First-principles data

With r²SCAN+rVV10, we obtain for Ba₆SeS₅ [No. 12] a single-crystal elastic constant C46 of 12.0 GPa. With HSE06 with independent particles, at long wavelengths, we obtain for Bi₂O₂S [No. 58] (wavelength: 193) a static refractive index (HSE06, independent-particle approximation) of 2.85 and a static birefringence Δn (HSE06, IPA) of 0.225. Experiment gives WO3 (P21/c) a surface electron affinity of 6.4 eV. With HSE06, we obtain for the (110) surface of WO3 [Pbcn] (ending in WO over 2 O, from the bulk band edges) a surface electron affinity of 6.63 eV. With r²SCAN, we obtain for Li₃Cu₂W₄O₁₆ [No. 1] an energy above the ground-state hull of 43 meV/atom, a cohesive energy of 5.62 eV atom⁻¹, a ρ_calc of 6.91 g cm⁻³, a formation enthalpy with spin-orbit coupling of -2.020 eV atom⁻¹ and a cohesive energy including spin-orbit coupling of 5.56 eV atom⁻¹. Calculations on NaPO₃NH₃ [No. 173] with r²SCAN shifted to the HSE06 gap yield a photon energy at which the direct absorption coefficient reaches 1 μm⁻¹ of 8.16 eV, a calculated onset–gap separation (E_onset − E_gap) of 1.09 eV, a photon energy at which the direct absorption coefficient reaches 10 μm⁻¹ of 8.60 eV, a 589 nm absorption coefficient due to k-conserving transitions of 0.00 per μm and an ideal solar conversion efficiency of a 0.5 micron thick PV cell without phonon-assisted absorption of 0.0 %. With r²SCAN+rVV10, we obtain for Ba₂Ag₃SnBi₄ [No. 115] a Ba 5d partial density of states at the Fermi level per eV per Ba atom of 0.15, an Ag 4d partial density of states at the Fermi level per eV per Ag atom of 0.040, a Sn 5s partial density of states at the Fermi level per eV per Sn atom of 0.11, a Sn 5p partial density of states at the Fermi level per eV per Sn atom of 0.25, a Bi 6s partial density of states at the Fermi level per eV per Bi atom of 0.027 and a Bi 6p partial density of states at the Fermi level per eV per Bi atom of 0.29. With r²SCAN+rVV10, we obtain for In (101) on top of spinel-structured ZnAl₂O₄ (001) (remark: this method failed a lab check: a work of adhesion's change between two substrates) an ideal work of separation of 0.50 J m-2, a work of adhesion (lesser of the work of separation and twice the metal surface energy) of 0.50 J m-2 and a Young–Dupré contact angle of 91 degrees. With r²SCAN+rVV10, we obtain for Rb₃HoY₂Se₆ [No. 12] a conduction-band effective mass of 0.53 m0. With r²SCAN, we obtain for NaS₂ [No. 122] a bandgap pressure coefficient αP of -26.6 meV/GPa, a calculated dE_g/d ln V of 0.60 eV, a calculated slope of the minimum direct gap vs. ln(V/V0) of 0.23 eV and a bulk modulus B of 22.7 GPa. Calculations on FeNi2Al4 [I4/mmm] with vdW-DF (remark: doubtful: it includes the strain energy of another functional's geometry) yield a formation enthalpy of -0.44 eV atom⁻¹. With r²SCAN, we obtain for LaYCo₂Si₄ [No. 38] (remark: metallic, and in good metals electrons carry most of the heat) a ratio of bulk to shear moduli (K/G) of 1.86, a speed of longitudinal sound waves of 6.05 km s⁻¹, a transverse sound velocity of 3.38 km s⁻¹, an average speed of sound of 3.77 km s⁻¹, a Debye temperature θD of 436 K and a theoretical minimum κL of 1.1 W/m-K. Calculations on bowieite (Rh₂S₃) (temp. 300 K) with r²SCAN yield a frequency at which the normalised accumulated lattice thermal conductivity reaches 50% of 83 cm-1 and a frequency at which the normalised accumulated lattice thermal conductivity reaches 90% of 136 cm-1. Calculations on a Mg vacancy defect (VMg) in Mg₂CdZnS₄ [No. 121] (optimal growth conditions for forming the defect) with r²SCAN with HSE06 band edges yield a defect formation energy of the +4 charge state for EF at the valence band edge of 0.69 eV, a defect formation energy of the +3 charge state for EF at the valence band edge of 0.70 eV, a defect formation energy of the +2 charge state for EF at the valence band edge of 0.77 eV, a defect formation energy of the +1 charge state for EF at the valence band edge of 1.96 eV, a defect formation energy of the 0 charge state for EF at the valence band edge of 2.67 eV and a defect formation energy of the -1 charge state for EF at the valence band edge of 3.74 eV. With r²SCAN shifted to the HSE06 gap, we obtain for PbYIO₆ [No. 163] a photon energy at which the direct absorption coefficient reaches 1 μm⁻¹ of 3.46 eV, a calculated onset–gap separation (E_onset − E_gap) of 0.16 eV, a photon energy at which the direct absorption coefficient reaches 10 μm⁻¹ of 4.01 eV, a 589 nm absorption coefficient due to k-conserving transitions of 0.00 per μm and an ideal solar conversion efficiency of a 0.5 micron thick PV cell without phonon-assisted absorption of 1.4 %. With r²SCAN+rVV10, we obtain for NaNpSe₂ [No. 166] a calculated band gap of 0.55 eV. With r²SCAN+U, we obtain for Ni2(PO4)F [C2/c] a B0 of 136 GPa. With r²SCAN+U, we obtain for BaCoO₂Cl [No. 63] a density-of-states mass of conduction electrons of 4.8 m0, an effective density of states in the conduction band at 300 K of 2.6e+20 cm^-3, an energy difference from the first conduction band to the next with the same spin of 0.44 eV, a mh* of 5.9 m0, a DOS effective mass m*_DOS (holes) of 9.6 m0 and a valence band effective density of states Nv at 300 K of 7.5e+20 cm^-3. With r²SCAN shifted to the HSE06 gap, we obtain for Sr₄CdF₁₀ [No. 87] a photon energy at which the direct absorption coefficient reaches 1 μm⁻¹ of 7.86 eV, a calculated onset–gap separation (E_onset − E_gap) of 0.33 eV, a photon energy at which the direct absorption coefficient reaches 10 μm⁻¹ of 8.20 eV, a 589 nm absorption coefficient due to k-conserving transitions of 0.00 per μm and an ideal solar conversion efficiency of a 0.5 micron thick PV cell without phonon-assisted absorption of 0.0 %. With r²SCAN+U, we obtain for KLuNiO3 [Cmcm] an energy above the ground-state hull of 186 meV/atom and a ρ_calc of 5.65 g cm⁻³. Calculations on YAl₈ [No. 139] with r²SCAN yield an imaginary part of the interband dielectric function at 3 eV of 14 and an imaginary part of the interband dielectric function at 5 eV of 3.1. Calculations on a sheet of RhPoBr [No. 12] (layer number N = 1) with rVV10 yield an energy of cleavage of 0.46 J m-2. Calculations on ScTi2W2NiCu3 [I4mm] with r²SCAN yield a formation enthalpy of -0.17 eV atom⁻¹. Calculations on MnPd₇Ge₂ [No. 139] with r²SCAN yield a max. atomic-sphere spin moment ms of 4.27 μB. Calculations on NiAuBi [No. 216] with r²SCAN yield a CIELAB lightness of 84, a CIE 1976 a* coordinate of -4, a CIELAB yellow-blue coordinate b* of 7 and a C* value in CIELAB color space of 8.